According to r²SCAN, ZrCrN2 in R-3m (remark: another spin order may be lower) has a total magnetic moment of 2.02 μB/formula unit.